Simulation summary

compound  space group  functional  mean interband ε2 from 800 to 2500 nm
tetragonal Y2NiRhB2N2  P-4m2  r²SCAN  18
tetragonal LaAg2GeSi  I4mm  r²SCAN  25
tetragonal CsIr2As2  I4/mmm  r²SCAN  3.3
tetragonal Hf8AgZn3  P4/mmm  r²SCAN  26
orthorhombic Er7Ni2Te2  Imm2  r²SCAN  26
Y3In  Immm  r²SCAN  32
rhombohedral ThReI  R-3m  r2SCAN+rVV10  10
TiTa3Fe4  P4/mmm  r²SCAN  25